Computed values

Task: estimate the r2SCAN result for TlVO(SO4)2 [P212121, no. 19].
Answer: nearest neighbours (S–O) 1.44 Å, nearest neighbours (V–O) 1.55 Å and nearest neighbours (Tl–O) 2.69 Å